First-principles data

| compound | symmetry | case | method | remark | result |
|---|---|---|---|---|---|
| Ti6Co2Ni | #69 | - | DFT (r2SCAN) | - | absolute value of the nuclear quadrupole coupling constant of nickel 1.49 MHz; highest zero-field quadrupole resonance frequency of the Ni nuclei 0.792 MHz |
| ordered In0.125Al0.875N | #8 | Mg_Al, Wyckoff site 2a, x = 0.09, y = 0, z = 0.67 | r2SCAN with HSE06 band edges | further charges may be stable | unpaired electron number in the q = 0 state 1; unpaired electron number in the q = -1 state 0.00 |
| BiSnBS4 | P21 | In on Sn's site | DD-RSH-CAM | further charges may be stable | (+1/−1) defect level above the top of the valence band 1.12 eV; (+1/−1) defect level below the bottom of the conduction band 1.11 eV |
| Sc3Mg3PtAu2 | #189 | - | DFT (r2SCAN) | - | computed Eg^SOC 0.00 eV |
| LaIn2Sb | P4/mmm | - | r2SCAN+rVV10 | - | per-atom electron population of the occupied In(5p) states 1.7; occupied In 5p band center relative to the Fermi level -2.92 eV; per-atom electron population of the occupied Sb(5s) states 1.6; occupied Sb 5s band center relative to the Fermi level -9.26 eV; per-atom electron population of the occupied Sb(5p) states 3.2; occupied Sb 5p band center relative to the Fermi level -2.78 eV |
| Rh5Sn | #155 | - | DFT (r2SCAN) | - | bulk resistivity × MFP, c direction 10.03 10⁻¹⁶ Ω m² |
| MgCu3Al2 | #123 | - | DFT (r2SCAN) | - | L* (CIELAB colour) 88; CIELAB red-green coordinate a* -1; CIE b* -1; chroma (C*ab) 2 |
| Mg14ZnAl | #123 | - | DFT (r2SCAN) | - | density of states at the Fermi level 0.36 per eV per atom |
| Hf2ZrRh3 | #123 | - | DFT (r2SCAN) | - | interband imaginary permittivity ε″ at 3 eV 9.5; interband imaginary permittivity ε″ at 5 eV 13 |
| Cs2RbBiCl6 | #14 | - | r2SCAN+rVV10 shifted to the HSE06 gap | - | direct absorption edge (α = 1 μm⁻¹) 5.08 eV; computed E_onset − Eg 0.06 eV; direct absorption edge (α = 10 μm⁻¹) 5.18 eV; linear absorption coefficient (direct transitions, 589 nm) 0.00 per μm; ideal solar cell efficiency for a 0.5 μm thick absorber with direct absorption only 0.0 % |
| CoPdCu2N | #123 | (001)-plane biaxial strain: -3% | AM05 | - | magnetic moment 0.30 Bohr magnetons per atom |
| BaHgSn(10-11) | #194 | top layer a half-occupied layer of Ba, then Hg | DFT (r2SCAN) | - | work function Φ 2.58 eV |